At the r2SCAN+rVV10 level, AuTaSbS5 (space group P-1, #2) shows a unit cell volume of 1419 Å³ and a number of atoms in the cell of 64.

At the BLYP level, LaCoBN (space group P4/nmm) shows a unit cell volume of 108.3 Å³ and a number of atoms in the cell of 8.

At the r2SCAN+U+rVV10 level, SrFeCl4 (space group I4122, #98) shows a unit cell volume of 695.5 Å³ and a number of atoms in the cell of 24.

At the LDA level, In2PSb (space group R3m) shows a unit cell volume (hexagonal axes) of 700.0 Å³, a number of atoms in the cell of 24 and a volume per atom of 29.17 Å³.

According to PET-MAD-S 1.6 (machine-learned potential), Ba2Sr3SnS6 (space group C2, #5) has a unit cell volume of 698.0 Å³, a number of formula units Z of 2 and a volume per atom of 29.08 Å³.

At the PBE+D3(BJ) level, Ga2GeSiO7 (space group Cm, #8) shows a unit cell volume of 249.0 Å³ and a number of formula units Z of 2.

According to r2SCAN+SOC, NiSi (space group Pmmn, #59) has a unit cell volume of 44.85 Å³, a number of atoms in the cell of 4 and a volume per atom of 11.21 Å³.

According to optB88-vdW, TaAgCu (space group P4/nmm, #129) has a unit cell volume of 96.52 Å³ and a number of formula units Z of 2.

At the rVV10 level, ScNbPb2F6 (space group Amm2, #38) shows a unit cell volume (Z = 2) of 330.3 Å³.

At the BEEF-vdW level, BNbO4 (space group F-43m, #216) shows a unit cell volume of 446.2 Å³ and a number of formula units Z of 4.

At the MACE-MPA-0 (machine-learned potential) level, FeNi2TeO6 (space group R3, #146) shows a unit cell volume (hexagonal axes, 30 atoms) of 334.0 Å³.

At the PBEsol+U level, Mg2NiO3 (space group Immm, #71) shows a unit cell volume (Z = 2) of 108.8 Å³ and a volume per atom of 9.066 Å³.

At the SevenNet-0 (machine-learned potential) level, Pd3AgCuAu3In4 (space group P3m1, #156) shows a unit cell volume (12 atoms) of 217.2 Å³.

According to r2SCAN+rVV10, C10H9IO2S (space group P-1, #2) has a unit cell volume (Z = 2) of 512.4 Å³.

At the r2SCAN+rVV10 level, C11H17NO4 (space group Cc, #9) shows a unit cell volume of 1144 Å³ and a number of atoms in the cell of 132.

According to r2SCAN, ZrGeSi2 (space group Cmcm) has a unit cell volume of 295.5 Å³ and a number of atoms in the cell of 16.